Calculated properties

At the r2SCAN level, MoGa₅ (I4/m) shows a unit-cell volume (Z = 8) of 884.2 Å³.
According to HSE06, CoNiP (P4/nmm) has a unit-cell volume (6 atoms) of 64.66 Å³ and a volume per atom of 10.78 Å³.
According to BEEF-vdW, Na₂Zn₃(SeO₃)₄ (C2/c) has a unit-cell volume (84 atoms) of 1302 Å³.
At the MACE-MPA-0 (machine-learned potential) level, lutetium scandate (LuScO₃) (P3m1) shows a unit-cell volume (5 atoms) of 59.98 Å³.
At the r2SCAN level, SnGe₃Pb₆ (Imm2) shows a unit-cell volume of 702.7 Å³ and a number of formula units Z of 2.
According to r2SCAN+rVV10, ZnO (P4/nmm) has a unit-cell volume of 44.16 Å³ and a number of formula units Z of 2.
At the WC level, Pd (Fm-3m) shows a unit-cell volume of 58.60 Å³ and a number of atoms in the cell of 4.
At the r2SCAN-L level, CdTa₃B₈ (P6/mmm) (remark: doubtful: it relaxed to a cell whose proportions differ from the given one's by over 8%) shows a unit-cell volume (Z = 1) of 127.4 Å³.
At the r2SCAN+rVV10 level, RbK₃Na₂As₂ (P3m1) shows a unit-cell volume (8 atoms) of 260.3 Å³.
At the HSE06 level, TlGe3SbTe5 (Cm) shows a unit-cell volume (20 atoms) of 613.2 Å³.
According to SevenNet-l3i5 (machine-learned potential), hafnium titanate (HfTiO₄) (Pmmm) has a unit-cell volume (12 atoms) of 141.3 Å³ and a volume per atom of 11.77 Å³.
At the r2SCAN level, LaCu₂InO₄ (C2/m) shows a unit-cell volume (Z = 2) of 254.5 Å³.
At the r2SCAN level, Ti₂Ta₅W (C2) shows a unit-cell volume (Z = 2) of 279.2 Å³.
At the r2SCAN level, Li₃LaAg₄ (R3̄m) shows a unit-cell volume (hexagonal axes) of 469.4 Å³ and a number of formula units Z of 3.
According to r2SCAN, HfZrAg₁₀ (I4/mmm) has a unit-cell volume of 433.4 Å³ and a number of formula units Z of 2.
At the PW91 level, LaLuO3 (P3m1) shows a unit-cell volume of 74.35 Å³ and a number of atoms in the cell of 5.
At the PBE level, cubic perovskite SrFeO3 (Pm-3m) shows a unit-cell volume (Z = 1) of 56.70 Å³.
At the r2SCAN level, BaPd₃In (Imma) shows a unit-cell volume of 475.8 Å³ and a number of atoms in the cell of 20.
According to r2SCAN, ZrRh₂Ir (P4/mmm) has a unit-cell volume of 61.08 Å³ and a number of formula units Z of 1.
At the PBE level, Y₅Ni₁₉B₆ (P6/mmm) shows a unit-cell volume (Z = 1) of 363.9 Å³.
At the PBEsol level, Mg₂SSe (Pmmn) shows a unit-cell volume of 150.2 Å³, a number of formula units Z of 2 and a volume per atom of 18.78 Å³.
According to PBEsol, L12-ordered Ni₃Co has a unit-cell volume (Z = 1) of 41.60 Å³.
According to HSE06, vysotskite (palladium sulfide) (P4₂/m) has a unit-cell volume of 275.5 Å³ and a number of atoms in the cell of 16.
According to PBEsol, Ta4Pt5Zn (P4/mmm) has a unit-cell volume (10 atoms) of 155.3 Å³.